FeCu₅ [Amm2]; r2SCAN; conventional cell volume (12 atoms): 139.2 Å³
Zr₇As₄O₈ [P1̄]; PBEsol; conventional cell volume: 310.9 Å³; number of atoms in the cell: 19; volume per atom: 16.36 Å³
Zr₂WSi₂ [P4/mbm]; r2SCAN; conventional cell volume: 170.3 Å³; number of atoms in the cell: 10
RbTaS₃ [Cmc2₁]; r2SCAN+rVV10; conventional cell volume (Z = 4): 514.8 Å³; volume per atom: 25.74 Å³